Computed values

r2SCAN meta-GGA gives AgCO2 (space group P21/c) a mean Bader basin volume (Ag) of 18.5 Å³, a mean Bader basin volume (C) of 4.4 Å³ and a mean Bader basin volume (O) of 12.9 Å³.
r2SCAN+rVV10 gives La6SnP2Se3 (space group C2/m) a mean Bader basin volume (La) of 23.4 Å³, a mean Bader basin volume (Sn) of 40.6 Å³, a mean Bader basin volume (P) of 33.4 Å³ and a mean Bader basin volume (Se) of 34.4 Å³.
r2SCAN+rVV10 predicts that cubic Ag3TiTe4 (space group P-43m) has a mean Bader basin volume (Ag) of 24.1 Å³, a mean Bader basin volume (Ti) of 12.1 Å³ and a mean Bader basin volume (Te) of 42.9 Å³.
r2SCAN meta-GGA predicts that AgMgPO4 (space group I-4) has a mean Bader basin volume (Ag) of 21.4 Å³, a mean Bader basin volume (Mg) of 5.2 Å³, a mean Bader basin volume (P) of 2.7 Å³ and a mean Bader basin volume (O) of 17.1 Å³.